Calculated properties

tetragonal BaCu4VO(PO4)4 in #90
functional: r²SCAN+U
magnitude of e²qQ/h at the Cu site: 60.1 MHz
highest ν_NQR(Cu): 30.0 MHz
zz component of the V electric-field-gradient tensor in its principal axis system: 8.98 ×10²¹ V/m²
electric field gradient asymmetry η at the vanadium nucleus: 0.00
magnitude of e²qQ/h at the V site: 11.3 MHz
highest ν_NQR(V): 2.42 MHz

rhombohedral La2ScAl3 in #166
functional: r²SCAN
magnitude of e²qQ/h at the Sc site: 7.48 MHz
highest ν_NQR(Sc): 1.60 MHz
zz component of the Al electric-field-gradient tensor in its principal axis system: -2.59 ×10²¹ V/m²
electric field gradient asymmetry η at the aluminum nucleus: 0.28
magnitude of e²qQ/h at the Al site: 9.19 MHz
highest ν_NQR(Al): 2.71 MHz

Mg2Zr3NiIr2Al in Amm2
functional: r²SCAN
magnitude of e²qQ/h at the Ni site: 8.23 MHz
highest ν_NQR(Ni): 4.43 MHz
zz component of the Al electric-field-gradient tensor in its principal axis system: -0.48 ×10²¹ V/m²
magnitude of e²qQ/h at the Al site: 1.71 MHz
highest ν_NQR(Al): 0.509 MHz

tetragonal VCrRh in #129
functional: r²SCAN
magnitude of e²qQ/h at the Cr site: 3.02 MHz
highest ν_NQR(Cr): 1.51 MHz
zz component of the Rh electric-field-gradient tensor in its principal axis system: -2.40 ×10²¹ V/m²
electric field gradient asymmetry η at the rhodium nucleus: 0.00

monoclinic C10H11BrClNO3 in #4
functional: r²SCAN+rVV10
magnitude of e²qQ/h at the Br site: 558 MHz
highest ν_NQR(Br): 280 MHz
zz component of the Cl electric-field-gradient tensor in its principal axis system: 34.2 ×10²¹ V/m²
electric field gradient asymmetry η at the chlorine nucleus: 0.18
magnitude of e²qQ/h at the Cl site: 67.6 MHz
highest ν_NQR(Cl): 34.0 MHz

EuGa2O(BO3)2 in C2
functional: r²SCAN
magnitude of e²qQ/h at the Ga site: 34.8 MHz
highest ν_NQR(Ga): 17.6 MHz
zz component of the B electric-field-gradient tensor in its principal axis system: 2.66 ×10²¹ V/m²
electric field gradient asymmetry η at the boron nucleus: 0.03
magnitude of e²qQ/h at the B site: 2.61 MHz
highest ν_NQR(B): 1.31 MHz

tetragonal CaCu5In in #119
functional: r²SCAN
magnitude of e²qQ/h at the In site: 58.6 MHz
highest ν_NQR(In): 9.77 MHz

PbYCuS3 in Pnma
functional: r²SCAN
magnitude of e²qQ/h at the Cu site: 8.09 MHz
highest ν_NQR(Cu): 4.09 MHz